First-principles data

| Compound | Symmetry | System | Functional | Remark | Formation energy with Fermi level in mid gap [eV] |
|---|---|---|---|---|---|
| ordered Cd0.5Zn0.5Se | R3m, #160 | Zn-on-Cd antisite, at the chemical potential limit most favorable to the defect | r2SCAN+rVV10 with HSE06 band edges | Its formation energy is below zero at every Fermi level, so either the crystal takes up this defect in bulk, or a competing phase that would limit it isn't listed | -0.11 |